Simulation summary

Q: What does SCAN give for 1T-VSe₂ (remark: the same as without the splitting, since it is a metal in SCAN)?
A: The highest phonon frequency as q → 0 including the nonanalytic term is 314 cm⁻¹.

Task: estimate the r²SCANh result for chalcopyrite-type ZnSnP₂.
Answer: highest phonon frequency as q → 0 including the nonanalytic term 368 cm⁻¹